First-principles data

crystal & space group & method & result \\
\hline
Ba3 Ga2 Ge4 & P-62m, #189 & DFT (r2SCAN) & enthalpy of formation -0.6 eV/atom \\
C$_{9}$H$_{7}$FO & P-1, #2 & r2SCAN+rVV10 & C 2p electron count per atom (filled states) 2.8; centre of gravity of the occupied C 2p states with respect to the top of the valence band -4.72 eV; H 1s electron count per atom (filled states) 0.7; centre of gravity of the occupied H 1s states with respect to the top of the valence band -5.43 eV; O 2p electron count per atom (filled states) 4.6; centre of gravity of the occupied O 2p states with respect to the top of the valence band -3.08 eV \\
Ca2 Ni2 Sn1 & Immm, #71 & hybrid DFT (HSE06) & calculated electronic band gap 0.0 eV \\
C$_{2}$H$_{4}$N$_{2}$Se$_{2}$ & P2$_{1}$/c, #14 & rVV10 & enthalpy of formation 0.1 eV/atom \\